Ti2PdPt2 [P4/mbm]; DFT-r2SCAN; mean Bader effective charge Q_B of Ti: 1.60 e; mean Bader effective charge Q_B of Pd: -0.40 e; mean Bader effective charge Q_B of Pt: -1.40 e
Ag4Zn [C2/m]; DFT-r2SCAN; mean Bader effective charge Q_B of Ag: -0.07 e; mean Bader effective charge Q_B of Zn: 0.30 e
Ca2Ni3Si2 [C2/m]; DFT-r2SCAN; mean Bader effective charge Q_B of Ca: 1.34 e; mean Bader effective charge Q_B of Ni: -0.67 e; mean Bader effective charge Q_B of Si: -0.33 e
Rb3SnCl6 [P21/c]; r2SCAN+rVV10; mean Bader effective charge Q_B of Rb: 0.87 e; mean Bader effective charge Q_B of Sn: 1.71 e; mean Bader effective charge Q_B of Cl: -0.72 e
Hg2HfCl5 [P-1]; r2SCAN+rVV10; mean Bader effective charge Q_B of Hg: 0.36 e; mean Bader effective charge Q_B of Hf: 2.49 e; mean Bader effective charge Q_B of Cl: -0.64 e
ScZrAs2 [R-3m]; DFT-r2SCAN; mean Bader effective charge Q_B of Sc: 1.64 e; mean Bader effective charge Q_B of Zr: 1.73 e; mean Bader effective charge Q_B of As: -1.68 e
Fe5Rh6Zn [Immm]; DFT-r2SCAN; mean Bader effective charge Q_B of Fe: 0.70 e; mean Bader effective charge Q_B of Rh: -0.65 e; mean Bader effective charge Q_B of Zn: 0.40 e
Au2GeSb [R-3m]; DFT-r2SCAN; mean Bader effective charge Q_B of Au: -0.54 e; mean Bader effective charge Q_B of Ge: 0.49 e; mean Bader effective charge Q_B of Sb: 0.59 e
Sc3CuN [Imma]; DFT-r2SCAN; mean Bader effective charge Q_B of Sc: 1.51 e; mean Bader effective charge Q_B of Cu: -2.48 e; mean Bader effective charge Q_B of N: -2.03 e
Ba5Te4I [Immm]; r2SCAN+rVV10; mean Bader effective charge Q_B of Ba: 1.36 e; mean Bader effective charge Q_B of Te: -1.47 e; mean Bader effective charge Q_B of I: -0.90 e
NaAgZn2Cl6 [C2/c]; r2SCAN+rVV10; mean Bader effective charge Q_B of Na: 0.89 e; mean Bader effective charge Q_B of Ag: 0.64 e; mean Bader effective charge Q_B of Zn: 1.19 e; mean Bader effective charge Q_B of Cl: -0.65 e
LaCe2CuN4 [Cmcm]; DFT-r2SCAN; mean Bader effective charge Q_B of La: 1.87 e; mean Bader effective charge Q_B of Ce: 1.97 e; mean Bader effective charge Q_B of Cu: 0.50 e; mean Bader effective charge Q_B of N: -1.58 e